Simulation summary

## cubic CuCo4InSe8 in F-43m
r2SCAN results
remark: signs depend on the cell's orientation
piezoelectric coefficient d14: 3.9 pC/N

## triclinic Pb2Se5 in P1
r²SCAN+rVV10 and r²SCAN results
remark: signs depend on the cell's orientation
piezoelectric coefficient d31: 17.6 pC/N
piezoelectric coefficient d32: 8.0 pC/N
piezoelectric coefficient d33: -6.9 pC/N
piezoelectric coefficient d34: 17.0 pC/N
piezoelectric coefficient d35: 42.8 pC/N
piezoelectric coefficient d36: -5.7 pC/N

## monoclinic CrSO4·3H2O in Cc
r²SCAN+U and HSE06 results
remark: signs depend on the cell's orientation
piezoelectric coefficient d11: -1.4 pC/N
piezoelectric coefficient d12: 3.1 pC/N
piezoelectric coefficient d13: -1.9 pC/N
piezoelectric coefficient d15: -4.9 pC/N
piezoelectric coefficient d24: -2.2 pC/N
piezoelectric coefficient d26: -1.6 pC/N

## SNAS (Sr3Al3NbSi2O14)
r2SCAN results
remark: signs depend on the cell's orientation
piezoelectric coefficient d11: -4.4 pC/N
piezoelectric coefficient d14: -0.3 pC/N

## MgCd7Te8 in F-43m
r²SCAN+rVV10 and r²SCAN results
remark: signs depend on the cell's orientation
piezoelectric coefficient d14: 5.3 pC/N

## triclinic CaSc2MoO6 in P1
r²SCAN+U and HSE06 results
remark: signs depend on the cell's orientation
piezoelectric coefficient d11: 2.5 pC/N
piezoelectric coefficient d12: -2.8 pC/N
piezoelectric coefficient d13: 0.1 pC/N
piezoelectric coefficient d14: -0.1 pC/N
piezoelectric coefficient d15: -2.2 pC/N
piezoelectric coefficient d16: -0.4 pC/N

## Na4Ga3Ge3O12Cl sodalite
r2SCAN results
remark: signs depend on the cell's orientation
piezoelectric coefficient d14: 6.7 pC/N

## orthorhombic Gd5Lu3O12 in I212121
r²SCAN and HSE06 results
remark: signs depend on the cell's orientation
piezoelectric coefficient d14: 0.1 pC/N
piezoelectric coefficient d25: 0.2 pC/N
piezoelectric coefficient d36: 0.5 pC/N

## tetragonal Zn2GeSiN4 in I-4
r2SCAN results
remark: signs depend on the cell's orientation
piezoelectric coefficient d14: 2.7 pC/N
piezoelectric coefficient d15: -0.1 pC/N
piezoelectric coefficient d31: -0.2 pC/N
piezoelectric coefficient d36: 2.2 pC/N

## monoclinic SrLaMnSbO6 in Pc
r²SCAN+U and HSE06 results
remark: signs depend on the cell's orientation
piezoelectric coefficient d31: 0.9 pC/N
piezoelectric coefficient d32: -1.1 pC/N
piezoelectric coefficient d33: -0.4 pC/N
piezoelectric coefficient d35: -0.9 pC/N

## monoclinic Al3CrO6 in Pc
r²SCAN+U and HSE06 results
remark: signs depend on the cell's orientation
piezoelectric coefficient d11: 0.8 pC/N
piezoelectric coefficient d12: 0.8 pC/N
piezoelectric coefficient d13: -0.6 pC/N
piezoelectric coefficient d15: 0.4 pC/N
piezoelectric coefficient d24: -0.3 pC/N
piezoelectric coefficient d26: 2.3 pC/N

## Al2Sn2S5 in Pna21
r2SCAN results
remark: signs depend on the cell's orientation
piezoelectric coefficient d15: 10.6 pC/N
piezoelectric coefficient d24: -0.8 pC/N
piezoelectric coefficient d31: 8.6 pC/N
piezoelectric coefficient d32: 5.1 pC/N
piezoelectric coefficient d33: -19.9 pC/N

## triclinic AgZn3GaS5 in P1
r2SCAN results
remark: signs depend on the cell's orientation
piezoelectric coefficient d31: 0.1 pC/N
piezoelectric coefficient d32: -0.1 pC/N
piezoelectric coefficient d33: 0.0 pC/N
piezoelectric coefficient d34: -0.1 pC/N
piezoelectric coefficient d35: 4.6 pC/N
piezoelectric coefficient d36: -0.1 pC/N

## Ag2CdZn3Ga2S8 in P1
r2SCAN results
remark: signs depend on the cell's orientation
piezoelectric coefficient d21: 0.1 pC/N
piezoelectric coefficient d22: 1.2 pC/N
piezoelectric coefficient d23: -1.5 pC/N
piezoelectric coefficient d24: 0.6 pC/N
piezoelectric coefficient d25: 0.0 pC/N
piezoelectric coefficient d26: -6.9 pC/N

## CdC7H2O6·3H2O in P1
r2SCAN results
remark: signs depend on the cell's orientation
piezoelectric coefficient d31: 11.7 pC/N
piezoelectric coefficient d32: 0.8 pC/N
piezoelectric coefficient d33: -10.3 pC/N
piezoelectric coefficient d34: 14.3 pC/N
piezoelectric coefficient d35: -3.2 pC/N
piezoelectric coefficient d36: -1.1 pC/N

## AuGeAs in C2
r2SCAN results
remark: signs depend on the cell's orientation
piezoelectric coefficient d34: 0.9 pC/N
piezoelectric coefficient d36: -9.5 pC/N

## tetragonal ordered Hg0.5Cd0.5Te in P-4m2
r²SCAN+rVV10 and r²SCAN results
remark: signs depend on the cell's orientation
piezoelectric coefficient d15: -4.3 pC/N
piezoelectric coefficient d31: -2.1 pC/N

## triclinic ZnIn2Te3Se in P1
r²SCAN+rVV10 and r²SCAN results
remark: signs depend on the cell's orientation
piezoelectric coefficient d11: -1.1 pC/N
piezoelectric coefficient d12: 0.6 pC/N
piezoelectric coefficient d13: 0.5 pC/N
piezoelectric coefficient d14: -5.0 pC/N
piezoelectric coefficient d15: -0.7 pC/N
piezoelectric coefficient d16: -0.5 pC/N

## trigonal RhSF in P3m1
r²SCAN+rVV10 and r²SCAN results
remark: signs depend on the cell's orientation
piezoelectric coefficient d15: 4.9 pC/N
piezoelectric coefficient d22: 0.2 pC/N
piezoelectric coefficient d31: -1.8 pC/N
piezoelectric coefficient d33: -3.7 pC/N

## orthorhombic Sr2CdAs2 in Cmc21
r²SCAN+rVV10 and r²SCAN results
remark: signs depend on the cell's orientation
piezoelectric coefficient d15: -0.6 pC/N
piezoelectric coefficient d24: -12.3 pC/N
piezoelectric coefficient d31: -0.8 pC/N
piezoelectric coefficient d32: -13.2 pC/N
piezoelectric coefficient d33: 18.2 pC/N

## monoclinic Ag2In2SiS6 in Cc
r2SCAN results
remark: signs depend on the cell's orientation
piezoelectric coefficient d11: 2.8 pC/N
piezoelectric coefficient d12: -1.3 pC/N
piezoelectric coefficient d13: -2.5 pC/N
piezoelectric coefficient d15: 0.5 pC/N
piezoelectric coefficient d24: 5.9 pC/N
piezoelectric coefficient d26: -5.8 pC/N

## Sr2Ca2SbAsO in I4mm
r²SCAN+rVV10 and r²SCAN results
remark: signs depend on the cell's orientation
piezoelectric coefficient d15: 0.0 pC/N
piezoelectric coefficient d31: -2.2 pC/N
piezoelectric coefficient d33: 8.2 pC/N

## tetragonal ordered CdTe0.5S0.5 in P-4m2
r²SCAN+rVV10 and r²SCAN results
remark: signs depend on the cell's orientation
piezoelectric coefficient d15: 9.2 pC/N
piezoelectric coefficient d31: 4.1 pC/N

## Al2GeO4 in Ama2
r2SCAN results
remark: signs depend on the cell's orientation
piezoelectric coefficient d15: 0.7 pC/N
piezoelectric coefficient d24: 18.9 pC/N
piezoelectric coefficient d31: 0.1 pC/N
piezoelectric coefficient d32: 8.3 pC/N
piezoelectric coefficient d33: 2.1 pC/N